DFT results

Calculations on Sn₂Pb₅Se₇ (space group Immm, #71) (Immm-ordered, unlike-pair fraction 29%) with PBEsol yield a ΔE relative to the Immm ordered structure (43% unlike pairs) of -0.051 meV atom⁻¹.